[HSE06] InBiTe (space group Pnma, No. 62): computed max. energy gap near EF = 1.006 eV, computed gap between the highest occupied and lowest unoccupied levels = 1.006 eV